Crystal; Symmetry; Theory; Remark; Result
BaI3; P-1; r2SCAN+rVV10; -; "volume of the unit cell (Z = 2) 374.8 Å³; volume per atom 46.85 Å³"
intermetallic Hf5Mn4Fe; P4/mmm, tetragonal; LDA; doubtful; "volume of the unit cell 146.0 Å³; number of formula units Z 1"
SnBa2CsS4Cl; P2_1/c, monoclinic; GGA-PBEsol; -; volume of the unit cell (36 atoms) 1083 Å³
intermetallic LuScPd; C2/m, monoclinic; r²SCAN; -; volume of the unit cell (Z = 16) 1020 Å³
SrTcO3; C2/m; r²SCAN; -; "volume of the unit cell 300.4 Å³; number of atoms in the cell 20"
ScAuIn5; P4/mmm; r²SCAN; -; volume of the unit cell (Z = 1) 163.9 Å³
chromium niobium silicide (Cr3Nb3Si2); R32, rhombohedral; GGA-PBEsol; -; "volume of the unit cell (hexagonal axes, Z = 3) 329.3 Å³; volume per atom 13.72 Å³"
Ba6Na2Si4O15; P2_1/c, monoclinic; r²SCAN; -; "volume of the unit cell 823.0 Å³; number of formula units Z 2; volume per atom 15.24 Å³"
CoIn2; C2/c; RPBE; -; "volume of the unit cell 462.6 Å³; number of atoms in the cell 24; volume per atom 19.28 Å³"
cesium sodium thallium fluoride (Cs2NaTlF6); Fm-3m, cubic; r2SCAN+rVV10; -; volume of the unit cell (Z = 4) 708.0 Å³
In3AlGaP2As3; Pm; PET-OMAD-S (machine-learned potential); -; "volume of the unit cell 498.3 Å³; number of atoms in the cell 20"
magnesium zinc hafnium oxide (MgZnHfO4); P4_122, tetragonal; r2SCAN+rVV10; -; "volume of the unit cell 322.0 Å³; number of formula units Z 4; volume per atom 11.50 Å³"
MoPt3; R-3m; r2SCAN+rVV10; -; volume of the unit cell (hexagonal axes, 12 atoms) 181.4 Å³
magnesium mercury sulfide (Mg3HgS8); R-3, rhombohedral; r2SCAN+rVV10; -; volume of the unit cell (hexagonal axes, 36 atoms) 700.9 Å³
indium aluminum nitride (InAlN2); R3m, rhombohedral; LDA; -; "volume of the unit cell (hexagonal axes, 12 atoms) 151.8 Å³; volume per atom 12.65 Å³"
RbKNaSb; P-6m2; GGA-PBEsol; -; volume of the unit cell (Z = 2) 307.3 Å³
ScAuTe2; R-3m; vdW-DF-cx; -; "volume of the unit cell (hexagonal axes, 12 atoms) 377.3 Å³; volume per atom 31.44 Å³"
tin telluride (Sn2Te3); R-3m, rhombohedral; optB88-vdW; -; volume of the unit cell (hexagonal axes, Z = 3) 488.4 Å³
Tc3CrCu3YO12; R-3, rhombohedral; r2SCAN+U; -; "volume of the unit cell (hexagonal axes, 60 atoms) 624.6 Å³; volume per atom 10.41 Å³"
D8m pentamolybdenum trisilicide; -; vdW-DF2; -; "volume of the unit cell 488.0 Å³; number of formula units Z 4; volume per atom 15.25 Å³"
Hf8Rh2AgAu; I4/mmm; HSE; -; "volume of the unit cell 473.3 Å³; number of atoms in the cell 24; volume per atom 19.72 Å³"
HgAsP; R3m, rhombohedral; PET-OMAD-S (machine-learned potential); -; "volume of the unit cell (hexagonal axes) 209.6 Å³; number of atoms in the cell 9"
Ge3C; P-4m2; GGA-PBE; -; "volume of the unit cell 70.38 Å³; number of atoms in the cell 4"
TiP2S6; Fdd2; r2SCAN+rVV10; -; "volume of the unit cell 1789 Å³; number of atoms in the cell 72"
cesium azide (CsN3); R-3m, rhombohedral; HSE; -; "volume of the unit cell (hexagonal axes) 338.2 Å³; number of atoms in the cell 12"
K2AlF5; P4/mmm; WC; -; volume of the unit cell (8 atoms) 130.5 Å³
barium yttrium lutetium oxide (Ba4Y3LuO10); Cm, monoclinic; r²SCAN; -; volume of the unit cell (36 atoms) 662.3 Å³
barium zirconium titanium oxide (Ba8ZrTi7O24); I4mm, tetragonal; r2SCAN+rVV10; -; "volume of the unit cell 1041 Å³; number of formula units Z 2"
intermetallic TiRu2IrAl2; Cmmm, orthorhombic; GGA-PBEsol; -; "volume of the unit cell 162.8 Å³; number of atoms in the cell 12"
scandium disilicate (Sc2Si2O7); P2_1/c, monoclinic; GGA-PBEsol; -; "volume of the unit cell 249.4 Å³; number of atoms in the cell 22"
TiRu4Ge3; I4/mmm; r²SCAN; -; volume of the unit cell (16 atoms) 219.1 Å³
In3AlN4; Pmm2; RPBE; -; "volume of the unit cell 120.1 Å³; number of atoms in the cell 8; volume per atom 15.02 Å³"